When Pb9(ClO4)2F16 [R-3] is calculated with r2SCAN+rVV10, the cell volume V (hexagonal axes, Z = 3) is 1710 Å³.